Simulation summary

Ta-W-Mo compound TaWMo3 (Cm) by PET-OMAD-S (machine-learned potential) → unit cell volume (Z = 2) 158.1 Å³
rubidium copper manganese sulfide (RbCuMnS2) (I-4m2) by DFT (r2SCAN) → unit cell volume 214.4 Å³, number of atoms in the cell 10
H2SnMoO6 (R-3) by DFT (PBE) → unit cell volume (hexagonal axes) 273.1 Å³, number of atoms in the cell 30
strontium magnesium nitride (SrMg2N2) (P-3m1) by MACE-MPA-0+D3(BJ) (machine-learned potential) → unit cell volume 70.88 Å³, number of formula units Z 1
barium thorium oxide (Ba2Th3O8) (P-1) by hybrid DFT (HSE06) → unit cell volume 488.8 Å³, number of formula units Z 2
magnesium zinc sulfide (Mg3ZnS4) (P-43m) by DFT (r2SCAN) → unit cell volume 174.4 Å³, number of formula units Z 1
Li2CO3 (C2/c) by PBEsol+D3(BJ) (remark: doubtful: it relaxed to a cell whose proportions differ from the given one's by over 8%) → unit cell volume (Z = 4) 199.8 Å³
bismuth iron oxide (BiFeO3) (R3c) by DFT (PBEsol) (remark: not the ground state) → unit cell volume (hexagonal axes, Z = 6) 344.8 Å³
Zn16ReP7N24 (Pm) by r2SCANh → unit cell volume (48 atoms) 510.2 Å³
TlCdZn2O4 (I-42m) by DFT (r2SCAN) → unit cell volume 232.5 Å³, number of atoms in the cell 16
chromium iron arsenide (CrFeAs4) (P2/m) by DFT (r2SCAN) → unit cell volume (6 atoms) 98.70 Å³
Co-Pd-Sn-Bi compound CoPd3Sn2Bi2 (Cmc2_1) by DFT (PBE) → unit cell volume 642.9 Å³, number of formula units Z 4
TeMoO6 (Pmm2) by SevenNet-l3i5 (machine-learned potential) → unit cell volume 114.5 Å³, number of formula units Z 1
scandium gallium carbide (ScGa3C3) (P-6m2) by PET-MAD-S 1.6 (machine-learned potential) → unit cell volume (Z = 1) 98.75 Å³
Ni2GeNb (Pmmn) by DFT (PBE) → unit cell volume (Z = 2) 108.9 Å³, volume per atom 13.62 Å³
Ba4P2S (Cmce) by DFT (r2SCAN) → unit cell volume 1083 Å³, number of atoms in the cell 28, volume per atom 38.68 Å³
tin oxide (SnO2) (C222_1) by DFT (PBEsol) → unit cell volume 537.8 Å³, number of formula units Z 8, volume per atom 22.41 Å³
magnesium cadmium sulfide (MgCd3S4) (P-43m) by DFT (PBEsol) → unit cell volume (8 atoms) 193.6 Å³
Fe-Co-Al compound Fe4Co5Al3 (Imm2) by DFT (PBEsol) → unit cell volume (24 atoms) 266.1 Å³
orthorhombic MgGeN2 (Pna21) by PET-OMat-S+D3(BJ) (machine-learned potential) → unit cell volume (16 atoms) 188.7 Å³, volume per atom 11.79 Å³
cobalt fluoride (CoF3) (P2_1/c) by r2SCAN+U → unit cell volume 196.2 Å³, number of atoms in the cell 16, volume per atom 12.26 Å³
lead magnesium mercury telluride (Pb3MgHg2Te6) (Cmmm) by DFT (r2SCAN) → unit cell volume (24 atoms) 756.0 Å³
strontium copper scandium sulfide (SrCuScS3) (Cmcm) by DFT (r2SCAN) → unit cell volume 481.2 Å³, number of formula units Z 4, volume per atom 20.05 Å³
Ni-Ga-Al compound Ni2GaAl2 (P-3m1) by DFT (PBE) → unit cell volume 69.90 Å³, number of atoms in the cell 5, volume per atom 13.98 Å³
bismuth magnesium oxide (Bi2MgO6) (P-31m) by hybrid DFT (HSE06) → unit cell volume 115.3 Å³, number of formula units Z 1
SrPbPI (Pmm2) by PET-MAD-S 1.6+D3(BJ) (machine-learned potential) → unit cell volume (Z = 1) 175.6 Å³, volume per atom 43.89 Å³
cadmium beryllium telluride (CdBe4Te5) (R3m) by r2SCAN+rVV10 → unit cell volume (hexagonal axes, 30 atoms) 738.0 Å³
barium cobalt copper nitride (Ba2CoCuN2) (Pmmm) by DFT (r2SCAN) → unit cell volume (6 atoms) 115.5 Å³
titanium indium oxide (Ti6In2O) (Fm-3m) by SevenNet-0 (machine-learned potential) → unit cell volume 582.7 Å³, number of atoms in the cell 36
norsethite BaMg(CO3)2 (R-3c) by DFT (r2SCAN) → unit cell volume (hexagonal axes, 60 atoms) 732.0 Å³
CdZnGe2Bi4 (I-4) by optB88-vdW → unit cell volume 565.4 Å³, number of formula units Z 2, volume per atom 35.34 Å³
bismuth titanium aluminum oxide (Bi2TiAlO6) (I4/m) by DFT-LDA → unit cell volume 222.0 Å³, number of atoms in the cell 20